At the r²SCAN shifted to the HSE06 gap level, sinnerite (Cu6As4S9) shows a calculated onset–gap separation (E_onset − E_gap) of 0.29 eV, a direct optical absorption onset E_onset at 10 μm⁻¹ of 1.75 eV, a direct optical absorption coefficient α at λ = 589 nm of 27 per μm and a photovoltaic efficiency limit of a 0.5 μm film from direct optical transitions of 27.3 %.
According to r²SCAN shifted to the HSE06 gap, Na2Ti2As2O (space group I4/mmm) has a calculated onset–gap separation (E_onset − E_gap) of 0.19 eV, a direct optical absorption onset E_onset at 10 μm⁻¹ of 0.61 eV, a direct optical absorption coefficient α at λ = 589 nm of 28 per μm and a photovoltaic efficiency limit of a 0.5 μm film from direct optical transitions of 4.7 %.
According to r²SCAN+rVV10 shifted to the HSE06 gap, BiLi2SbTe4 (space group P2/m) has a calculated onset–gap separation (E_onset − E_gap) of 0.32 eV, a direct optical absorption onset E_onset at 10 μm⁻¹ of 1.79 eV, a direct optical absorption coefficient α at λ = 589 nm of 27 per μm and a photovoltaic efficiency limit of a 0.5 μm film from direct optical transitions of 25.8 %.
According to r²SCAN+U shifted to the HSE06 gap, CuFe3P4O16 (space group Pm) has a calculated onset–gap separation (E_onset − E_gap) of 0.02 eV, a direct optical absorption onset E_onset at 10 μm⁻¹ of 1.58 eV, a direct optical absorption coefficient α at λ = 589 nm of 12 per μm and a photovoltaic efficiency limit of a 0.5 μm film from direct optical transitions of 32.8 %.
According to r²SCAN shifted to the HSE06 gap, Sc3Li3SiS8 (space group R-3m) has a calculated onset–gap separation (E_onset − E_gap) of 1.17 eV, a direct optical absorption onset E_onset at 10 μm⁻¹ of 3.16 eV, a direct optical absorption coefficient α at λ = 589 nm of 0.68 per μm and a photovoltaic efficiency limit of a 0.5 μm film from direct optical transitions of 15.3 %.
At the r²SCAN+rVV10 shifted to the HSE06 gap level, GaInLa2Se5 (space group Cmc21) shows a calculated onset–gap separation (E_onset − E_gap) of 0.30 eV, a direct optical absorption onset E_onset at 10 μm⁻¹ of 2.36 eV, a direct optical absorption coefficient α at λ = 589 nm of 4.4 per μm and a photovoltaic efficiency limit of a 0.5 μm film from direct optical transitions of 23.1 %.
At the r²SCAN+rVV10 shifted to the HSE06 gap level, UMgI6 (space group P-31m) shows a calculated onset–gap separation (E_onset − E_gap) of 0.24 eV, a direct optical absorption onset E_onset at 10 μm⁻¹ of 3.77 eV, a direct optical absorption coefficient α at λ = 589 nm of 0.00 per μm and a photovoltaic efficiency limit of a 0.5 μm film from direct optical transitions of 6.6 %.
At the r²SCAN shifted to the HSE06 gap level, PuRhSc2O8 (space group Cmmm) shows a calculated onset–gap separation (E_onset − E_gap) of 0.43 eV, a direct optical absorption onset E_onset at 10 μm⁻¹ of 2.41 eV, a direct optical absorption coefficient α at λ = 589 nm of 5.1 per μm and a photovoltaic efficiency limit of a 0.5 μm film from direct optical transitions of 20.5 %.